compound & space group & case & theory & remark & result \\
\hline
TiSiO$_{4}$ (titanium orthosilicate) & No. 216 & (001)-plane biaxial strain: +3% & WC & - & mean atomic volume 21.0 Å³ per atom \\
V$_{5}$W$_{2}$Mo$_{5}$ intermetallic & No. 12 & - & r2SCAN meta-GGA & - & mean atomic volume 14.6 Å³ per atom \\
CsCl-type cobalt monosilicide & - & absolute temperature 300 K & r2SCAN meta-GGA & These force constants put the top of the spectrum at 397 cm⁻¹, where frozen waves give 421, so the fit is doubtful & median mean free path of heat-carrying phonons 9.6 nm; median velocity of the phonons responsible for heat conduction 3.1 km s⁻¹; median relaxation time of heat-carrying phonons 2.6 ps \\
Pt$_{2}$NiAl intermetallic & No. 123 & - & r2SCAN meta-GGA & - & ρ × λ (worst axis) 14.4 ×10⁻¹⁶ Ω m²; current spin polarization 1 % \\
hafnium rhenium tin sulfide HfReSn$_{2}$S$_{8}$ & No. 12 & - & DFT-LDA & - & mean atomic volume 21.6 Å³ per atom \\
thallium aluminum oxide TlAlO$_{2}$ & No. 227 & hole-type charge carriers & r²SCAN + spin-orbit coupling & - & thermopower S with 1e+18 carriers/cm³ at 900 K 850 μV K⁻¹; thermopower S with 1e+19 carriers/cm³ at 900 K 652 μV K⁻¹; thermopower S with 1e+20 carriers/cm³ at 900 K 454 μV K⁻¹; thermopower S with 1e+21 carriers/cm³ at 900 K 255 μV K⁻¹ \\
zirconium palladium arsenide ZrPd$_{4}$As$_{2}$ & No. 136 & - & r2SCAN meta-GGA & - & NN Pd–As separation 2.43 Å; NN Zr–As separation 2.84 Å \\
bismuth rhodium oxide BiRh$_{3}$O$_{6}$ & No. 65 & absolute temperature 300 K & r2SCAN meta-GGA & metallic, and in good metals electrons carry most of the heat; the lattice part leaves out scattering by electrons, so may be too high & κ$_{lat}$ 19 W/mK; lattice thermal conductivity κ$_{l}$ in the absence of isotopic disorder 19 W/mK; κ$_{lat}$ (grain size 100 nm) 9.1 W/mK; phonon thermal diffusivity D$_{ph}$ 7.1 mm²/s; constant-volume heat capacity 2.66 MJ/(m³ K); heat-capacity-weighted anharmonic linewidth-to-frequency ratio in percent 1.1 \\